monoclinic Pt<sub>5</sub>Ba<sub>2</sub>B<sub>4</sub> in C2/m, monoclinic by DFT-r2SCAN → mean Bader charge (Ba) 1.33 e, mean Bader charge (Pt) -0.51 e, mean Bader charge (B) -0.03 e
tetragonal AgNiMg<sub>2</sub> in P4/mmm, tetragonal by DFT-r2SCAN → mean Bader charge (Mg) 1.56 e, mean Bader charge (Ni) -1.52 e, mean Bader charge (Ag) -1.60 e
Hf3Pt3As4 in I-43d by DFT-r2SCAN → mean Bader charge (Hf) 1.92 e, mean Bader charge (Pt) -1.29 e, mean Bader charge (As) -0.47 e
orthorhombic Ga<sub>3</sub>Ag<sub>2</sub>Sc<sub>3</sub> in Cmcm, orthorhombic by DFT-r2SCAN → mean Bader charge (Sc) 1.53 e, mean Bader charge (Ag) -1.00 e, mean Bader charge (Ga) -0.87 e
monoclinic PdRh<sub>4</sub>La<sub>7</sub> in Cm, monoclinic by DFT-r2SCAN → mean Bader charge (La) 1.23 e, mean Bader charge (Rh) -1.76 e, mean Bader charge (Pd) -1.54 e
Cs2CuMgCl5 in Cmc21 by r2SCAN+rVV10 → mean Bader charge (Cs) 0.86 e, mean Bader charge (Cu) 0.62 e, mean Bader charge (Mg) 1.74 e, mean Bader charge (Cl) -0.82 e
LaMg4In15 in P4/mmm by DFT-r2SCAN → mean Bader charge (La) 1.23 e, mean Bader charge (Mg) 1.45 e, mean Bader charge (In) -0.47 e
InAl2Ge2 in P-3m1 by DFT-r2SCAN → mean Bader charge (In) 0.56 e, mean Bader charge (Al) 1.63 e, mean Bader charge (Ge) -1.92 e
cubic ZnCuTiHf in F-43m, cubic by DFT-r2SCAN → mean Bader charge (Hf) 1.27 e, mean Bader charge (Ti) 1.12 e, mean Bader charge (Cu) -1.24 e, mean Bader charge (Zn) -1.14 e
monoclinic TeSe<sub>2</sub> in C2, monoclinic by r2SCAN+rVV10 → mean Bader charge (Te) 0.39 e, mean Bader charge (Se) -0.19 e
Ba2Pd4CuGa3 in P-4m2 by DFT-r2SCAN → mean Bader charge (Ba) 1.27 e, mean Bader charge (Pd) -0.78 e, mean Bader charge (Cu) -0.05 e, mean Bader charge (Ga) 0.21 e
cubic IrMnTiZr in F-43m, cubic by DFT-r2SCAN → mean Bader charge (Zr) 1.54 e, mean Bader charge (Ti) 1.41 e, mean Bader charge (Mn) -0.54 e, mean Bader charge (Ir) -2.42 e
monoclinic PbK<sub>2</sub>S<sub>2</sub> in P2<sub>1</sub>/c, monoclinic by r2SCAN+rVV10 → mean Bader charge (K) 0.80 e, mean Bader charge (Pb) 0.81 e, mean Bader charge (S) -1.20 e
rhombohedral CuBa<sub>2</sub>Si in R3m, rhombohedral by r2SCAN+rVV10 → mean Bader charge (Ba) 0.80 e, mean Bader charge (Cu) -0.48 e, mean Bader charge (Si) -1.13 e
ekanite (ThCa<sub>2</sub>Si<sub>8</sub>O<sub>20</sub>) by DFT-r2SCAN → mean Bader charge (Ca) 1.64 e, mean Bader charge (Th) 2.97 e, mean Bader charge (Si) 3.35 e, mean Bader charge (O) -1.65 e
CaLa3Zn4 in P4/mmm by DFT-r2SCAN → mean Bader charge (Ca) 1.30 e, mean Bader charge (La) 1.13 e, mean Bader charge (Zn) -1.17 e
monoclinic ordered CaGe<sub>0.5</sub>Si<sub>0.5</sub> in P2<sub>1</sub>/m, monoclinic by DFT-r2SCAN → mean Bader charge (Ca) 1.34 e, mean Bader charge (Ge) -1.41 e, mean Bader charge (Si) -1.27 e
trigonal Ga<sub>2</sub>AgCsI<sub>8</sub> in P-3, trigonal by r2SCAN+rVV10 → mean Bader charge (Cs) 0.85 e, mean Bader charge (Ag) 0.41 e, mean Bader charge (Ga) 1.04 e, mean Bader charge (I) -0.42 e
orthorhombic Sn<sub>4</sub>Rh in Ccce, orthorhombic by DFT-r2SCAN → mean Bader charge (Rh) -0.94 e, mean Bader charge (Sn) 0.23 e
monoclinic NiZrHfP in P2<sub>1</sub>/m, monoclinic by DFT-r2SCAN → mean Bader charge (Hf) 1.50 e, mean Bader charge (Zr) 1.51 e, mean Bader charge (Ni) -1.35 e, mean Bader charge (P) -1.66 e
orthorhombic InCa<sub>11</sub>Sb<sub>9</sub> in Iba2, orthorhombic by r2SCAN+rVV10 → mean Bader charge (Ca) 1.39 e, mean Bader charge (In) 0.14 e, mean Bader charge (Sb) -1.72 e
Sc3NiGa3 in C2/m by DFT-r2SCAN → mean Bader charge (Sc) 1.54 e, mean Bader charge (Ni) -1.06 e, mean Bader charge (Ga) -1.18 e
tetragonal MgCs<sub>2</sub>H<sub>4</sub> in I4/mmm, tetragonal by DFT-r2SCAN → mean Bader charge (Cs) 0.75 e, mean Bader charge (Mg) 1.64 e, mean Bader charge (H) -0.79 e
ThRh4B4 in P42/nmc by DFT-r2SCAN → mean Bader charge (Th) 2.02 e, mean Bader charge (Rh) -0.33 e, mean Bader charge (B) -0.17 e
rhombohedral Pt<sub>4</sub>RbO<sub>8</sub> in R-3m, rhombohedral by DFT-r2SCAN → mean Bader charge (Rb) 0.92 e, mean Bader charge (Pt) 1.49 e, mean Bader charge (O) -0.86 e
La16Ni8O33 in I-4 by r2SCAN+U → mean Bader charge (La) 2.10 e, mean Bader charge (Ni) 1.32 e, mean Bader charge (O) -1.34 e
Rb3Y2AcTe6 in C2/m by r2SCAN+rVV10 → mean Bader charge (Rb) 0.78 e, mean Bader charge (Y) 1.90 e, mean Bader charge (Ac) 1.91 e, mean Bader charge (Te) -1.34 e
Pt2SnSb3 in Pm by DFT-r2SCAN → mean Bader charge (Pt) -0.99 e, mean Bader charge (Sn) 0.70 e, mean Bader charge (Sb) 0.43 e
hexagonal In<sub>6</sub>Au<sub>3</sub>Ba<sub>2</sub> in P-62m, hexagonal by DFT-r2SCAN → mean Bader charge (Ba) 1.32 e, mean Bader charge (Au) -1.13 e, mean Bader charge (In) 0.13 e
Ce3BiO4Cl4 in Pmm2 by r2SCAN+U → mean Bader charge (Ce) 2.13 e, mean Bader charge (Bi) 1.93 e, mean Bader charge (O) -1.31 e, mean Bader charge (Cl) -0.77 e
monoclinic PdCo<sub>2</sub>K<sub>2</sub>O<sub>6</sub> in C2/m, monoclinic by r2SCAN+U → mean Bader charge (K) 0.85 e, mean Bader charge (Co) 1.49 e, mean Bader charge (Pd) 1.44 e, mean Bader charge (O) -1.02 e
thulium nickelate perovskite in P2<sub>1</sub>/c, monoclinic by r2SCAN+U → mean Bader charge (Tm) 2.22 e, mean Bader charge (Ni) 1.43 e, mean Bader charge (O) -1.22 e